DFT results

r²SCAN gives Mg29Hf6BiN4 (P3m1, trigonal) a unit cell volume (Z = 1) of 824.0 Å³.